Computed values

sodium calcium neptunium chloride Na2CaNpCl8 [P2/m, No. 10]
functional: r2SCAN+rVV10
volume per atom: 27 Å³/atom